Simulation summary

Ca3PbSe4 (P4/mmm); MACE-MPA-0 (machine-learned potential); elastic constant C44 22.04 GPa; Poisson's ratio (Hill average) 0.251; longitudinal speed of sound in a polycrystal 4.224 km/s; transverse speed of sound in a polycrystal 2.435 km/s; elastic Debye temperature 266.2 K
Ca₂IrO₅ (Pnma); r2SCAN; largest atomic moment 1.02 μB; magnetisation 0.00 T; lead of parallel spins over the best other order -68 meV per magnetic atom
Pd₅SnZr (P4/mmm); r2SCAN; states at the Fermi level per eV per atom of its element (Zr 4d) 0.31; states at the Fermi level per eV per atom of its element (Pd 4d) 0.12; states at the Fermi level per eV per atom of its element (Sn 5s) 0.11; states at the Fermi level per eV per atom of its element (Sn 5p) 0.46
Nb2PS10 (P21212), Br on S's site, site 4c at 0.19 0.72 0.07; r2SCAN+rVV10 with HSE06 band edges; zero phonon line (electron capture at charge 0) 1.62 eV; relaxation energy (electron capture at charge 0) 0.85 eV; mean phonon energy (electron capture at charge 0) 30 meV; classical barrier to nonradiative capture (electron capture at charge 0) 0.17 eV; emission peak if radiative (electron capture at charge 0) 0.77 eV; emission width at 300 K (electron capture at charge 0) 0.52 eV
NiO₆PtTl₂ (C2/m); HSE06; sizes of the largest moments within atomic spheres (Ni) 1.70 μB
RuSSb (P2₁/c), S vacancy, optimal growth conditions for forming the defect; r2SCAN with HSE06 band edges; formation energy with Fermi level in mid gap 2.72 eV
tetragonal Nb₅Se₄(110)/orthorhombic NiSi(001) interface; r2SCAN+rVV10; work of separation 1.48 J/m²; shortest distance across 2.46 Å; contact potential -0.376 eV
Fe₂MnNi (I4/mmm); PBEsol+DMFT; largest lasting moment of a d shell in the paramagnet 1.614 μB; largest instantaneous moment of a d shell 2.556 μB; mass enhancement of the quasiparticles 2.947